| Formula | Space group | Functional | Remark | Result |
|---|---|---|---|---|
| rhombohedral TiGeF6 | R-3 | DFT (r2SCAN) | - | magnetic moment per formula unit 0.00 μB |
| rhombohedral RhAgF6 | R-3 | hybrid DFT (HSE06) | - | magnetic moment 2.0 μB/formula unit |
| triclinic BeMoSiO6 | P1 | DFT (r2SCAN) | - | net magnetic moment 0.00 μB per formula unit |
| LaCrO3 | Pnma | DFT (r2SCAN) | - | net moment 0.00 μB/formula unit |
| tetragonal U2Rh2Sn | P4/mbm | DFT-PBEsol | other calculations of this phase find no net moment | net moment 2.23 μB/formula unit |
| Heusler MnNi2Sn | Fm-3m | DFT-PBEsol | - | net moment per formula unit 3.95 μB |
| L10 CoPd | - | optB88-vdW | - | total magnetic moment 2.21 μB per formula unit |
| Y11RhF36 | P1 | PBE0 | - | net magnetic moment 0.00 μB per formula unit |
| monoclinic CaTi2Te5 | Cm | DFT (r2SCAN) | the magnetic order is undecided | net moment per formula unit 0.18 μB |
| VMn2Si | Fm-3m | DFT-PBE | - | net magnetic moment 0.83 μB per formula unit |
| Tl2MnVCl6 | Fm-3m | r2SCAN+rVV10 | - | total magnetic moment per formula unit 0.00 μB |
| MoN | I41md | DFT (r2SCAN) | - | net magnetisation per formula unit 0.00 μ_B |